Simulation summary

| compound | space group | theory | result |
|---|---|---|---|
| FeRu4ZnGa2 | P4/mmm | r2SCAN meta-GGA | V<sub>zz</sub>(Zn) 0.09 ×10²¹ V/m²; EFG asymmetry parameter η at the Zn site 0.10; size of the Zn NMR quadrupolar coupling C<sub>Q</sub> 0.272 MHz; maximum zinc nuclear quadrupole resonance (NQR) frequency 0.082 MHz |
| PuPdSr<sub>2</sub>O<sub>6</sub> | R-3 | r2SCAN meta-GGA | hull distance 78 meV/atom; atomization energy per atom 5.31 eV atom⁻¹; ρ 7.45 g/cc; formation energy with SOC -2.542 eV atom⁻¹ |